DFT results

PbCu2SiS4 (space group P3221) | DFT-r2SCAN | bulk modulus 60 GPa